Calculated properties

Nb8Cu3Ag (space group I4mm, No. 107) was studied in GGA-PBEsol, where its unit cell volume equals 386.7 Å³ and its number of atoms in the cell equals 24. TiHfCN (space group P4/mmm) was studied in GGA-PBEsol, where its volume of the conventional unit cell (Z = 1) equals 43.39 Å³ and its volume per atom equals 10.85 Å³. Within rMS-RPBEl, Ba2SrMg (space group F-43m, No. 216) is found to have a volume of the unit cell (16 atoms) of 792.5 Å³. Within DFT-LDA, Ta3B2S (space group P63/mmc, No. 194) is found to have a volume of the unit cell of 153.6 Å³ and a number of formula units Z of 2. BAl3Sb4 (space group R3m, No. 160) was studied in PET-MAD-S 1.6 (machine-learned potential), where its cell volume (hexagonal axes) equals 639.4 Å³ and its number of atoms in the cell equals 24. SbP3 (space group R3, No. 146) was studied in DFT-LDA, where its unit cell volume (hexagonal axes, 12 atoms) equals 257.0 Å³ and its volume per atom equals 21.42 Å³. Within r2SCAN meta-GGA, NaCl-type YbP is found to have a unit cell volume (Z = 4) of 176.2 Å³. Within HSE06 hybrid DFT, W2TiCr3 (space group Amm2) is found to have a volume of the unit cell (Z = 2) of 161.7 Å³ and a volume per atom of 13.47 Å³. KInS2 (space group C2/c, No. 15) was studied in revPBE, where its cell volume equals 1979 Å³ and its number of formula units Z equals 16. K2GeCl6 (space group I4/m, No. 87) was studied in r²SCAN+D3(BJ)-ATM, where its volume of the unit cell equals 455.6 Å³, its number of atoms in the cell equals 18 and its volume per atom equals 25.31 Å³. Within r2SCAN meta-GGA, Ga3Al2P2As3 (space group R3m) is found to have a unit-cell volume (hexagonal axes) of 654.5 Å³ and a number of formula units Z of 3. BiMoN3 (space group Pmc21, No. 26) was studied in GGA-PBEsol, where its conventional cell volume (Z = 2) equals 139.3 Å³. Within HSE06 hybrid DFT, LaSbO2Te (space group I4mm, No. 107) is found to have a volume of the unit cell of 200.6 Å³ and a number of formula units Z of 2. Hf2SnN MAX phase (space group P63/mmc) was studied in r2SCAN meta-GGA, where its unit cell volume (Z = 2) equals 132.8 Å³. Within PET-MAD-S 1.6 (machine-learned potential), In3PBi2 (space group P3m1, No. 156) is found to have a unit-cell volume of 203.2 Å³ and a number of formula units Z of 1. Sc4PbTe3 (space group Pm-3m) was studied in GAM, where its volume of the conventional unit cell (8 atoms) equals 213.4 Å³. Within rev-vdW-DF2, Hg2S2O6 (space group P-1, No. 2) is found to have a unit-cell volume (10 atoms) of 162.0 Å³. Co4Ni5Ga (space group Cmmm, No. 65) was studied in r2SCAN meta-GGA, where its volume of the conventional unit cell (20 atoms) equals 217.2 Å³ and its volume per atom equals 10.86 Å³. Within DFT-LDA, Sr2Bi2O2Se3 (space group C2/m) is found to have a cell volume V of 423.4 Å³ and a number of atoms in the cell of 18. La2ScAlO6 (space group I4/m, No. 87) was studied in GGA-PBE, where its unit-cell volume equals 246.2 Å³ and its number of formula units Z equals 2. Hf3SnSe8 (space group P2) was studied in r2SCAN meta-GGA, where its cell volume V equals 305.7 Å³, its number of formula units Z equals 1 and its volume per atom equals 25.48 Å³. Ag2GeTe3 (space group Imm2, No. 44) was studied in r²SCAN+rVV10, where its unit cell volume (12 atoms) equals 369.4 Å³ and its volume per atom equals 30.78 Å³. YScAlN3 (space group C2/m, No. 12) was studied in GGA-PBE, where its cell volume equals 283.3 Å³, its number of formula units Z equals 4 and its volume per atom equals 11.81 Å³. Within PET-MAD-S 1.6+D3(BJ) (machine-learned potential), ScInGaN3 (space group Cm) is found to have a cell volume V of 267.4 Å³ and a number of atoms in the cell of 24. Within revPBE+D3, scheelite-type BaMoO4 is found to have a unit cell volume (Z = 4) of 407.5 Å³ and a volume per atom of 16.98 Å³. HfNiGa (space group I4mm, No. 107) was studied in r2SCAN meta-GGA, where its unit cell volume equals 90.94 Å³ and its number of formula units Z equals 2. Ni4FeAl5 (space group P4/mmm, No. 123) was studied in GGA-PBEsol, where its cell volume V (Z = 1) equals 116.7 Å³. Bi7RhBr8 (space group P21/c, No. 14) was studied in r²SCAN+rVV10, where its unit cell volume equals 2074 Å³, its number of atoms in the cell equals 64 and its volume per atom equals 32.41 Å³. Within MACE-MPA-0 (machine-learned potential), ordered Zr0.5Ti0.5Se2 (space group Cmmm, No. 65) is found to have a volume of the conventional unit cell (12 atoms) of 304.1 Å³. Within MACE-MPA-0 (machine-learned potential), Mg5CdTe6 (space group Pm, No. 6) is found to have a conventional cell volume (Z = 1) of 418.8 Å³. Pb3SeTe2 (space group Immm, No. 71) was studied in r²SCAN0, where its volume of the conventional unit cell (12 atoms) equals 391.5 Å³ and its volume per atom equals 32.62 Å³. Ba3SnTa2O9 (space group P63/mmc) was studied in r2SCAN meta-GGA, where its cell volume (30 atoms) equals 493.0 Å³.